With SCAN+rVV10, we obtain for the (001) surface of NbMoSi [Pnma] (4.0 Å film) a work function of 4.43 eV. Calculations on the (100) surface of Ti3MoIr2 [Cmmm] (8.7 Å film) with DFT-r2SCAN yield a work function of 4.66 eV. With DFT-r2SCAN, we obtain for a slab cut parallel to the (110) plane of CoTi2Se4 (around 10 Å in thickness) (remark: doubtful) a work function of 4.82 eV. With DFT-r2SCAN, we obtain for the (100) surface of PtBe [P213] a work function of 5.10 eV. With DFT-r2SCAN, we obtain for the (112) surface of YCu2Si2 [I4/mmm, No. 139] a work function of 4.38 eV. With DFT-r2SCAN, we obtain for the (111) surface of FeCoB2 [Amm2, No. 38] (B-terminated, with Fe beneath) a work function of 4.98 eV. With DFT-r2SCAN, we obtain for the (001) surface of TiIrPtAl [I-4m2] (ending in half a plane of TiAl over IrPt) a work function of 3.65 eV. With DFT-r2SCAN, we obtain for the (100) surface of CaNi5Si2 [Immm] (ending in CaNi5Si2 over CaNi5Si2) a work function of 4.03 eV. With DFT-r2SCAN, we obtain for the (21-30) surface of FeCo3Ni3 [P63/m, No. 176] a work function of 4.71 eV. With DFT-r2SCAN, we obtain for the (101) surface of Pr2Ni2Sn [Immm, No. 71] (terminated by half a layer of Sn, with Pr beneath) a work function of 3.35 eV. With DFT-r2SCAN, we obtain for the (0001) surface of Ti2V2Mn3Co [R-3m] a work function of 3.90 eV. Calculations on the (100) surface of ScCoC2 [P4/nmm] (8.3 Å film) with DFT-r2SCAN yield a work function of 3.87 eV.